Simulation summary

With DFT (PBEsol), we obtain for Co3Ir2Ru2 (space group Cm, monoclinic) a unit cell volume of 175.4 Å³ and a number of formula units Z of 2.
Calculations on Ga2ScN3 (space group Immm, orthorhombic) with r2SCAN meta-GGA yield a unit cell volume (12 atoms) of 122.1 Å³.
Calculations on HgCaP (space group P-62m, hexagonal) with MACE-MPA-0 (machine-learned potential) yield a unit cell volume (Z = 3) of 210.6 Å³.
With DFT (PBE), we obtain for RhRu3 (space group Cmcm, orthorhombic) a unit cell volume of 221.0 Å³ and a number of atoms in the cell of 16.
With r2SCAN meta-GGA, we obtain for TaMoIr2 (space group Pmmm) a unit cell volume (4 atoms) of 61.11 Å³.
Calculations on GeSi7 (space group R3, rhombohedral) with DFT (PBEsol) yield a unit cell volume (hexagonal axes) of 439.1 Å³ and a number of formula units Z of 3.
With DFT-LDA, we obtain for wurtzite ZnSe (space group P63mc, hexagonal) a unit cell volume of 86.27 Å³, a number of atoms in the cell of 4 and a volume per atom of 21.57 Å³.
With SevenNet-0 (machine-learned potential), we obtain for RuBa2O2Se2 (space group C2/m, monoclinic) a unit cell volume of 323.1 Å³ and a number of atoms in the cell of 14.
Calculations on WPtSe2Te2 (space group P3m1) with PBE+D3(BJ) yield a unit cell volume (6 atoms) of 134.4 Å³ and a volume per atom of 22.40 Å³.
With DFT (PBEsol), we obtain for LaSrNaBr6 (space group P3, trigonal) a unit cell volume of 254.3 Å³ and a number of atoms in the cell of 9.
Calculations on Th2CaGe2 (space group P4/mbm, tetragonal) with r2SCAN meta-GGA yield a unit cell volume of 269.2 Å³ and a number of atoms in the cell of 10.
Calculations on Ga2NAs (space group P3m1, trigonal) with r2SCAN meta-GGA yield a unit cell volume of 269.2 Å³ and a number of atoms in the cell of 16.
Calculations on ZrPd (space group Pmma) with r2SCAN meta-GGA yield a unit cell volume (4 atoms) of 73.24 Å³.
Calculations on hexagonal Na3P with DFT-LDA yield a unit cell volume of 174.6 Å³ and a number of formula units Z of 2.
With SevenNet-l3i5 (machine-learned potential), we obtain for Sr2GeS4 (space group P21/m, monoclinic) a unit cell volume (Z = 2) of 363.3 Å³ and a volume per atom of 25.95 Å³.
With rev-vdW-DF2, we obtain for Pb3BiP3O12 (space group Cc, monoclinic) a unit cell volume (Z = 4) of 1135 Å³.
With MACE-MPA-0 (machine-learned potential), we obtain for Ga7AlN2Sb6 (space group R3m) a unit cell volume (hexagonal axes) of 1204 Å³ and a number of formula units Z of 3.
With r2SCAN meta-GGA, we obtain for NiPt2Si2 (space group P3m1, trigonal) a unit cell volume of 155.2 Å³, a number of formula units Z of 2 and a volume per atom of 15.52 Å³.
With HSE06 hybrid DFT, we obtain for Rb2SbF5 (space group Cmcm, orthorhombic) a unit cell volume of 643.2 Å³ and a number of formula units Z of 4.
Calculations on MgLi2SiS4 (space group C2) with DFT (PBEsol) yield a unit cell volume (16 atoms) of 320.1 Å³.
Calculations on LuScCF2 (space group C2/m) with r²SCAN+D3(BJ) yield a unit cell volume (Z = 4) of 275.0 Å³.
Calculations on AlGa5N4As2 (space group P3m1, trigonal) with HSE12+SOC yield a unit cell volume of 180.0 Å³ and a number of formula units Z of 1.
Calculations on MgCr2VB4 (space group Pmmm, orthorhombic) with DFT (PBEsol) yield a unit cell volume (8 atoms) of 73.59 Å³ and a volume per atom of 9.199 Å³.
Calculations on Al2Zn3 (space group I4/mmm, tetragonal) with r2SCAN meta-GGA yield a unit cell volume of 151.4 Å³ and a number of atoms in the cell of 10.
Calculations on Rh3YP2 (space group C2/m, monoclinic) with r2SCAN meta-GGA yield a unit cell volume of 553.0 Å³, a number of formula units Z of 6 and a volume per atom of 15.36 Å³.
Calculations on LaSr3Se4 (space group Cmmm, orthorhombic) with MACE-MPA-0 (machine-learned potential) yield a unit cell volume (Z = 2) of 483.5 Å³.
With DFT (PBEsol), we obtain for YCoZn4 (space group F-43m) a unit cell volume (24 atoms) of 357.6 Å³.
With r2SCAN meta-GGA, we obtain for Ba4In2F (space group I4/mmm) a unit cell volume of 554.0 Å³, a number of formula units Z of 2 and a volume per atom of 39.57 Å³.
Calculations on MoReTe4 (space group P-6m2) with DFT-LDA yield a unit cell volume (6 atoms) of 143.7 Å³.
Calculations on TiSnO2Se (space group Pmm2, orthorhombic) with PET-MAD-S 1.6 (machine-learned potential) (remark: doubtful: it relaxed to a cell whose proportions differ from the given one's by over 8%) yield a unit cell volume (5 atoms) of 90.94 Å³.
With MS-B86bl, we obtain for GaAgTi (space group P63/mmc, hexagonal) a unit cell volume (Z = 2) of 97.92 Å³ and a volume per atom of 16.32 Å³.
Calculations on AlGaSe3 (space group Cm, monoclinic) with DFT (PBEsol) yield a unit cell volume of 440.9 Å³ and a number of atoms in the cell of 20.